1. Cu2O4Sr in No. 88, (001) surface plane, slab: large: the study of adsorption in HSE06 (starting from r2SCAN's structures) adsorption energy of O by HSE06 2.83 eV